Computed values

Calculations on a-Ge17Te15Se68 (at.%) with r²SCAN+rVV10 (remark: a learned potential made the glass) yield a mass density (ρ) of 4.49 g/cm³.
Calculations on LaGaSe2 in Pm with DFT (r2SCAN) yield a calculated density of 6.09 g/cm³, a decomposition energy (negative if stable) of 41 meV per atom and a cohesive energy E_c of 4.56 eV atom⁻¹.
Calculations on Ag2Au3Zn2 in Immm with DFT (r2SCAN) yield a calculated density of 13.3 g/cm³.
Calculations on Lu2Co3Al in R-3m (spin polarisation off) with DFT (r2SCAN) yield a calculated density of 10.28 g/cm³, a cohesive energy E_c of 4.62 eV atom⁻¹ and a D(E_F) of 0.856 per eV per atom.